We ran r²SCAN+U on Fe2O(AsO4) (space group C2/c) and found that its magnetic moment is 0.00 μB/formula unit.
When Lu$_{2}$Cu$_{6}$ScIn$_{3}$O$_{12}$ (space group R$\bar{3}$) is calculated with r²SCAN+U, the total spin moment is 0.00 μB/formula unit.
We ran r²SCAN+rVV10 on AgCuCdSiTeSe$_{3}$ (space group P1) and found that its total magnetic moment per formula unit is 0.00 μB.
We ran r²SCANh on the strontium mercury tin oxide Sr$_{15}$HgSn$_{8}$O$_{32}$ (space group Pm) and found that its magnetic moment is 0.00 μB per formula unit.
We ran HSE06+D3 on Bi$_{3}$SbTe$_{6}$ (space group R$\bar{3}$m) and found that its magnetic moment is 0.00 μB per formula unit.
When Te$_{3}$Se$_{3}$ (space group R3) is calculated with r²SCANh, the magnetic moment is 0.00 μB per formula unit.
When the thallium ruthenium oxide Tl$_{7}$Ru$_{8}$O$_{28}$ (space group R$\bar{3}$m) is calculated with r2SCAN meta-GGA (remark: the magnetic order is undecided), the net moment per formula unit is 0.01 μB.
We ran r²SCAN+rVV10 on MgAgAs-type PrPtBi (remark: 4f moments left out) and found that its total magnetic moment per formula unit is 0.00 μB.
When La$_{4}$CrOSe$_{6}$ (space group Pmn2$_{1}$) is calculated with r2SCAN meta-GGA, the magnetic moment is 0.00 μB/formula unit.
When the barium strontium manganese oxide BaSrMn$_{4}$O$_{8}$ (space group Immm) is calculated with r2SCAN meta-GGA, the total magnetic moment is 0.00 μB per formula unit.
We ran r2SCAN meta-GGA on Li$_{2}$SnGeO$_{4}$ (space group I$\bar{4}$2m) and found that its total spin moment per formula unit is 0.00 μB.
When GaTeBr (space group Pmn2$_{1}$) is calculated with HSE06+D3, the net magnetic moment is 0.00 μB per formula unit.
When the lanthanum selenide La$_{5}$Se$_{7}$ (space group C2/m) is calculated with r2SCAN meta-GGA, the magnetic moment is 0.00 μB/formula unit.
We ran HSE06 hybrid DFT on the Ta-Ru-Co-Al compound TaRuCoAl (space group Pmmm) (remark: another spin order may be lower) and found that its net magnetic moment per f.u. is 1.03 Bohr magnetons.
When MnBi2S4 (space group R-3m) is calculated with rev-vdW-DF2 (remark: another spin order may be lower), the magnetic moment is 5.00 μB per formula unit.
When strontium cobalt tungstate (space group Fm-3m) is calculated with DFT-LDA (remark: another spin order may be lower), the net moment per formula unit is 3.0 μB.
We ran r²SCAN+rVV10 on the thallium lead plutonium bromide TlPb$_{2}$PuBr$_{8}$ (space group P2/m) and found that its magnetic moment per formula unit is 5.00 μB.
When Y$_{2}$TeS$_{2}$ (space group P$\bar{3}$m1) is calculated with HSE06+D3, the net magnetic moment is 0.00 μB per formula unit.
When VPt5 (space group Cmmm) is calculated with LAK (remark: other calculations of this phase find no net moment), the net moment per formula unit is 1.49 μB.
When the chromium boride CrB$_{4}$ (space group Pnnm) is calculated with r2SCAN meta-GGA, the net magnetic moment is 0.00 μB/formula unit.
When the barium indium uranium sulfide Ba$_{2}$InUS$_{6}$ (space group Pmn2$_{1}$) is calculated with r2SCAN meta-GGA, the net magnetisation is 0.00 μB per formula unit.
When LaN4ScSr3 (space group P2_1/c, no. 14) is calculated with r2SCAN meta-GGA, the magnetic moment is 0.00 μB per formula unit.
We ran PBEsol+SOC on the Mn-Au-Cu-Al compound MnAuCuAl (space group F$\bar{4}$3m) and found that its magnetic moment is 3.63 μB per formula unit.
We ran PBE0 on rhombohedral CrBr$_{3}$ and found that its magnetic moment is 3.0 μB per formula unit.
When ScZr2Al (space group P4/mmm) is calculated with r2SCAN meta-GGA, the net magnetic moment is 0.00 μB/formula unit.
When the manganese cadmium nitride Mn$_{2}$Cd$_{2}$N (space group Cmmm) is calculated with DFT (PBE), the total magnetic moment is 0.00 μB/formula unit.
When the platinum thorium selenide Pt$_{2}$ThSe$_{4}$ (space group I4$_{1}$/a) is calculated with r²SCAN+rVV10, the net moment per formula unit is 0.00 μB.
We ran r2SCAN meta-GGA on the copper zinc oxide Cu$_{3}$Zn$_{2}$O$_{5}$ (space group C2) and found that its net magnetic moment is 0.00 μB per formula unit.
We ran vdW-DF-cx on the Co-Pt compound CoPt$_{2}$ (space group I4/mmm) and found that its net magnetic moment per f.u. is 2.59 Bohr magnetons.
When the lithium manganese gallium oxide LiMn$_{2}$GaO$_{6}$ (space group P31c) is calculated with r²SCAN+U, the net magnetisation is 6.0 μB per formula unit.
We ran r2SCAN meta-GGA on the W-Al compound W$_{2}$Al (space group I4/mmm) and found that its net magnetisation is 0.00 μB per formula unit.
We ran DFT (PBE) on the Mn-Co-Sn compound Mn$_{3}$Co$_{3}$Sn$_{2}$ (space group P4mm) (remark: not the ground state) and found that its magnetic moment is 10.61 μB per formula unit.